Simulation summary

| Formula | Space group | Theory | Result |
|---|---|---|---|
| Fe14GaGe | No. 65 | r2SCAN meta-GGA | mean Bader basin volume (Fe) 11.7 Å³; mean Bader basin volume (Ga) 12.8 Å³; mean Bader basin volume (Ge) 14.7 Å³ |
| C6H20CuMnO16 | No. 2 | r²SCAN+U+rVV10 | mean Bader basin volume (Cu) 9.3 Å³; mean Bader basin volume (Mn) 10.2 Å³; mean Bader basin volume (H) 2.5 Å³; mean Bader basin volume (C) 6.1 Å³; mean Bader basin volume (O) 16.0 Å³ |